Calculated properties

compound; symmetry; functional; result
TaW3S7Te; P3m1; r²SCAN+D3(BJ); unit cell volume (Z = 1) 229.6 Å³
Ti2Ga2O; P63/mmc; r²SCAN; unit cell volume (Z = 2) 139.8 Å³
PbSnZr2O6; P4/mmm; GGA-PBE; "unit cell volume (10 atoms) 146.4 Å³; volume per atom 14.64 Å³"
B2 YMg; Pm-3m; PET-OMAD-S (machine-learned potential); "unit cell volume 53.06 Å³; number of atoms in the cell 2"
Zr3Nb2Si3C; P63/mcm; r²SCAN; "unit cell volume (Z = 2) 289.1 Å³; volume per atom 16.06 Å³"
NaAgPdH4; I-4m2; GGA-PBE; unit cell volume (Z = 2) 163.9 Å³
W2RhAl5; P4/mmm; r²SCAN; "unit cell volume 118.5 Å³; number of atoms in the cell 8"
SrAg2GeS2Se2; P21212; HSE; "unit cell volume 393.4 Å³; number of formula units Z 2; volume per atom 24.59 Å³"
YIr4B4; P42/n; r²SCAN; unit cell volume (18 atoms) 229.0 Å³
γ-trilithium vanadate; -; LDA; unit cell volume (Z = 4) 331.0 Å³
samarium ferrite; Pnma; SevenNet-0 (machine-learned potential); "unit cell volume 241.7 Å³; number of formula units Z 4"
Au2TiAl; Fm-3m; r²SCAN; unit cell volume (16 atoms) 263.6 Å³